{"formula": "Nb2NiAl8", "sg": "P4/mmm", "xc": "MACE-MPA-0 (machine-learned potential)", "unit cell volume [Å³]": 169.5, "number of atoms in the cell": 11, "volume per atom [Å³]": 15.41}
{"formula": "KInS", "sg": "Cmcm", "xc": "r²SCAN", "conventional cell volume [Å³]": 357.0, "number of formula units Z": 4}
{"formula": "In2BBi3", "sg": "No. 8", "xc": "HSE06", "unit cell volume (Z = 2) [Å³]": 313.3, "volume per atom [Å³]": 26.10}
{"formula": "SnCo3Y2", "sg": "No. 194", "xc": "PBEsol", "conventional cell volume [Å³]": 199.4, "number of atoms in the cell": 12}
{"formula": "Nb7N8", "sg": "No. 225", "xc": "r²SCAN", "unit cell volume (60 atoms) [Å³]": 663.0}
{"formula": "DyLiO2", "sg": "No. 62", "xc": "r²SCAN", "cell volume [Å³]": 197.9, "number of atoms in the cell": 16, "volume per atom [Å³]": 12.37}
{"formula": "Ag2MgSiTe3S", "sg": "No. 1", "xc": "HSE06", "unit-cell volume [Å³]": 229.7, "number of formula units Z": 1}
{"formula": "Th2N2Se", "sg": "No. 164", "xc": "HSE06", "cell volume V (5 atoms) [Å³]": 100.5}
{"formula": "Pd2AsTe", "sg": "P-6m2", "xc": "PBEsol", "unit cell volume [Å³]": 76.48, "number of formula units Z": 1}
{"formula": "PdNi6Ge4", "sg": "P3m1", "xc": "r²SCAN", "unit cell volume (Z = 1) [Å³]": 142.3}
{"formula": "CoMo8", "sg": "No. 139", "xc": "SevenNet-0 (machine-learned potential)", "unit-cell volume [Å³]": 277.1, "number of atoms in the cell": 18}
{"formula": "Co3Pd", "sg": "No. 47", "xc": "PET-OMat-S (machine-learned potential)", "unit cell volume (4 atoms) [Å³]": 48.49, "volume per atom [Å³]": 12.12}
{"formula": "In2TeSe", "sg": "No. 160", "xc": "r²SCAN+D3(BJ)", "conventional cell volume (hexagonal axes, 12 atoms) [Å³]": 391.5}
{"formula": "Ti3HfN", "sg": "No. 6", "xc": "r²SCAN", "conventional cell volume [Å³]": 77.65, "number of formula units Z": 1}
{"formula": "Ag2SeBr6", "sg": "No. 225", "xc": "r²SCAN", "unit cell volume (Z = 4) [Å³]": 1022}
{"formula": "MnSi", "sg": "No. 123", "xc": "r²SCAN", "cell volume V [Å³]": 23.62, "number of atoms in the cell": 2}
{"formula": "Cu3TeS3Cl", "sg": "No. 160", "xc": "PBE", "cell volume (hexagonal axes, 24 atoms) [Å³]": 494.9}
{"formula": "AlGa2As2Sb", "sg": "No. 156", "xc": "MACE-MPA-0 (machine-learned potential)", "cell volume [Å³]": 152.7, "number of atoms in the cell": 6, "volume per atom [Å³]": 25.45}
{"formula": "Cu2MnFeS4", "sg": "Pm", "xc": "r²SCAN", "unit-cell volume (8 atoms) [Å³]": 148.3}
{"formula": "Cd2SSe", "sg": "R-3m", "xc": "PBE", "unit-cell volume (hexagonal axes) [Å³]": 267.3, "number of atoms in the cell": 12}
{"formula": "Lu4Si3GeS4", "sg": "No. 121", "xc": "r²SCAN+SOC", "conventional cell volume (24 atoms) [Å³]": 456.5}
{"formula": "BiGeTe3", "sg": "No. 148", "xc": "r²SCAN+D4", "unit cell volume (hexagonal axes, 30 atoms) [Å³]": 1032}
{"formula": "MgSrBr2", "sg": "No. 166", "xc": "r²SCAN-L", "conventional cell volume (hexagonal axes) [Å³]": 562.6, "number of formula units Z": 3}
{"formula": "Ac2Cu2O2SeS", "sg": "Imma", "xc": "HSE06", "cell volume V [Å³]": 603.4, "number of formula units Z": 4, "volume per atom [Å³]": 18.86}